Calculated properties

r2SCAN gives Sr2Ag3Ga2 [Cmcm] an unscreened plasma frequency of 3.55 eV, an rms band velocity at the Fermi level of 5.31 ×10⁵ m/s, a λ × ρ_0 of 22.6 ×10⁻¹⁶ Ω m², a plasma frequency along the direction where it is lowest of 2.95 eV, an ω_p,max of 3.86 eV and a ρλ along the most favorable axis of 19.1 ×10⁻¹⁶ Ω m².
r2SCAN gives La₂Pt₉Ga₁₆ [Immm] an unscreened plasma frequency of 4.24 eV, an rms band velocity at the Fermi level of 6.21 ×10⁵ m/s, a λ × ρ_0 of 18.3 ×10⁻¹⁶ Ω m², a plasma frequency along the direction where it is lowest of 2.35 eV, an ω_p,max of 6.11 eV and a ρλ along the most favorable axis of 9.60 ×10⁻¹⁶ Ω m².
r2SCAN+rVV10 gives Sn₃Se [Pmm2] an unscreened plasma frequency of 6.18 eV, an rms band velocity at the Fermi level of 10.9 ×10⁵ m/s, a λ × ρ_0 of 15.0 ×10⁻¹⁶ Ω m², a plasma frequency along the direction where it is lowest of 5.97 eV, an ω_p,max of 6.55 eV and a ρλ along the most favorable axis of 13.9 ×10⁻¹⁶ Ω m².
r2SCAN gives Fe₃Pd₁₂Ga [P4/mmm] an unscreened plasma frequency of 3.90 eV, an rms band velocity at the Fermi level of 4.10 ×10⁵ m/s, a λ × ρ_0 of 17.1 ×10⁻¹⁶ Ω m², a plasma frequency along the direction where it is lowest of 3.70 eV, an ω_p,max of 3.99 eV and a ρλ along the most favorable axis of 15.9 ×10⁻¹⁶ Ω m².
r2SCAN predicts that TmCoIn5 [P4/mmm] has an unscreened plasma frequency of 4.45 eV, an rms band velocity at the Fermi level of 7.15 ×10⁵ m/s, a λ × ρ_0 of 18.6 ×10⁻¹⁶ Ω m², a plasma frequency along the direction where it is lowest of 3.59 eV, an ω_p,max of 4.81 eV and a ρλ along the most favorable axis of 16.1 ×10⁻¹⁶ Ω m².
r2SCAN gives Fe₉Rh₇ [Pm-3m] an unscreened plasma frequency of 5.07 eV, an rms band velocity at the Fermi level of 4.53 ×10⁵ m/s, a λ × ρ_0 of 12.5 ×10⁻¹⁶ Ω m² and a current spin polarisation P of 59 %.
r2SCAN predicts that La₄Pt₃Cu [Pm] has an unscreened plasma frequency of 3.23 eV, an rms band velocity at the Fermi level of 3.49 ×10⁵ m/s, a λ × ρ_0 of 17.7 ×10⁻¹⁶ Ω m², a plasma frequency along the direction where it is lowest of 2.94 eV, an ω_p,max of 3.63 eV and a ρλ along the most favorable axis of 13.7 ×10⁻¹⁶ Ω m².
r2SCAN gives Sc2Co2Ni15 [R-3m] an unscreened plasma frequency of 3.33 eV, an rms band velocity at the Fermi level of 2.33 ×10⁵ m/s, a λ × ρ_0 of 14.4 ×10⁻¹⁶ Ω m², a plasma frequency along the direction where it is lowest of 3.29 eV, an ω_p,max of 3.41 eV and a ρλ along the most favorable axis of 13.5 ×10⁻¹⁶ Ω m².
r2SCAN gives CrRhIr₆ [P4/mmm] an unscreened plasma frequency of 5.84 eV, an rms band velocity at the Fermi level of 4.76 ×10⁵ m/s, a λ × ρ_0 of 7.51 ×10⁻¹⁶ Ω m², a plasma frequency along the direction where it is lowest of 4.34 eV, an ω_p,max of 6.46 eV and a ρλ along the most favorable axis of 6.30 ×10⁻¹⁶ Ω m².
r2SCAN predicts that Ti2Fe2Pt2GaAl [P-4m2] has an unscreened plasma frequency of 2.93 eV, an rms band velocity at the Fermi level of 3.78 ×10⁵ m/s, a λ × ρ_0 of 22.4 ×10⁻¹⁶ Ω m², a plasma frequency along the direction where it is lowest of 2.89 eV, an ω_p,max of 3.01 eV and a ρλ along the most favorable axis of 21.5 ×10⁻¹⁶ Ω m².
r2SCAN gives Sc₄Ge₂N [I4/mmm] an unscreened plasma frequency of 2.30 eV, an rms band velocity at the Fermi level of 2.27 ×10⁵ m/s, a λ × ρ_0 of 23.4 ×10⁻¹⁶ Ω m², a plasma frequency along the direction where it is lowest of 2.23 eV, an ω_p,max of 2.34 eV and a ρλ along the most favorable axis of 23.0 ×10⁻¹⁶ Ω m².
r2SCAN predicts that Sc₉HfIn₂ [P4/mmm] has an unscreened plasma frequency of 1.65 eV, an rms band velocity at the Fermi level of 1.83 ×10⁵ m/s, a λ × ρ_0 of 36.7 ×10⁻¹⁶ Ω m², a plasma frequency along the direction where it is lowest of 1.46 eV, an ω_p,max of 1.73 eV and a ρλ along the most favorable axis of 31.9 ×10⁻¹⁶ Ω m².
r2SCAN predicts that Y2AlSiC [P21/m] has an unscreened plasma frequency of 2.72 eV, an rms band velocity at the Fermi level of 4.12 ×10⁵ m/s, a λ × ρ_0 of 28.1 ×10⁻¹⁶ Ω m², a plasma frequency along the direction where it is lowest of 1.78 eV, an ω_p,max of 3.37 eV and a ρλ along the most favorable axis of 18.8 ×10⁻¹⁶ Ω m².
r2SCAN predicts that Cu₅In [C2/m] has an unscreened plasma frequency of 8.56 eV, an rms band velocity at the Fermi level of 11.3 ×10⁵ m/s, a λ × ρ_0 of 7.80 ×10⁻¹⁶ Ω m², a plasma frequency along the direction where it is lowest of 8.40 eV, an ω_p,max of 8.83 eV and a ρλ along the most favorable axis of 7.29 ×10⁻¹⁶ Ω m².
r2SCAN+U gives KCr₄O₈ [I4/m] an unscreened plasma frequency of 0.79 eV, an rms band velocity at the Fermi level of 1.08 ×10⁵ m/s, a λ × ρ_0 of 92.0 ×10⁻¹⁶ Ω m², a plasma frequency along the direction where it is lowest of 0.63 eV, an ω_p,max of 1.04 eV and a ρλ along the most favorable axis of 59.3 ×10⁻¹⁶ Ω m².
r2SCAN gives Sc₃ZrCu₂ [P4mm] an unscreened plasma frequency of 2.85 eV, an rms band velocity at the Fermi level of 2.46 ×10⁵ m/s, a λ × ρ_0 of 17.0 ×10⁻¹⁶ Ω m², a plasma frequency along the direction where it is lowest of 2.02 eV, an ω_p,max of 3.19 eV and a ρλ along the most favorable axis of 14.2 ×10⁻¹⁶ Ω m².